{"compound": "beta-hafnium nitride bromide", "system": "holes", "method": "HSE06 + SOC", "maximum power factor divided by relaxation time at 300 K [×10¹⁰ W/(m K² s)]": 5.0, "maximum power factor divided by relaxation time at 600 K [×10¹⁰ W/(m K² s)]": 12, "maximum power factor divided by relaxation time at 900 K [×10¹⁰ W/(m K² s)]": 18}
{"compound": "PtIn7GeO8", "space_group": "F-43m", "method": "r2SCAN", "real part of the dielectric constant at a wavelength of 633 nm": 12, "imaginary relative permittivity (2nk) at 633 nm": 4.4}
{"compound": "BiCdI", "space_group": "P21/m, no. 11", "method": "HSE06", "calculated E_gap [eV]": 1.13}
{"compound": "W2MnRh9", "space_group": "P4/mmm", "method": "r2SCAN", "mean atoms-in-molecules (AIM) charge on W [e]": 1.15, "mean atoms-in-molecules (AIM) charge on Mn [e]": 0.89, "mean atoms-in-molecules (AIM) charge on Rh [e]": -0.35}
{"compound": "Cl4FeKLi", "space_group": "P21, no. 4", "method": "HSE06", "calculated min. direct gap [eV]": 3.89}
{"compound": "K3InW2O9", "space_group": "P-3m1", "method": "r2SCAN", "electron density-of-states effective mass [m₀]": 1.0, "conduction-band effective DOS at 300 K [per cm³]": 2.6e+19, "gap to the next-higher conduction band [eV]": 0.19, "m_h* [m₀]": 2.3, "m_dh* [m₀]": 7.2, "valence band effective density of states N_v at 300 K [per cm³]": 4.9e+20}
{"compound": "Ba2F2O9Ti4", "space_group": "C2/m, no. 12", "system": "substitutional N on the O site, 4i, frac. coords. 0.35 0 0.44, growth conditions minimizing the defect's E_form", "method": "r2SCAN with HSE06 band edges", "formation energy ΔE_f with the Fermi level at the center of the bandgap [eV]": 2.15}
{"compound": "C12H8FN3", "space_group": "P-1", "method": "r2SCAN+rVV10", "mean atoms-in-molecules (AIM) charge on C [e]": 0.25, "mean atoms-in-molecules (AIM) charge on H [e]": 0.09, "mean atoms-in-molecules (AIM) charge on N [e]": -0.98, "mean atoms-in-molecules (AIM) charge on F [e]": -0.69}
{"compound": "MoZr3", "space_group": "Imm2, no. 44", "method": "r2SCAN", "(ρλ)_max (worst transport axis) [×10⁻¹⁶ Ω m²]": 19.1}
{"compound": "AlCoFeS4", "space_group": "P4122, no. 91", "method": "r2SCAN", "nearest-neighbour bond length d(Co–S) [Å]": 2.27, "nearest-neighbour bond length d(Fe–S) [Å]": 2.30, "nearest-neighbour bond length d(Al–S) [Å]": 2.39}
{"compound": "AgF6Rb2Y", "space_group": "P21/c, no. 14", "method": "HSE06", "calculated E_gap [eV]": 5.07}
{"compound": "CeCsCuS3", "space_group": "Cmcm, no. 63", "method": "r2SCAN+rVV10", "energy above the hull (EAH) [meV/atom]": 0.0, "cohesion energy [eV per atom]": 4.71, "density [g cm⁻³]": 4.55}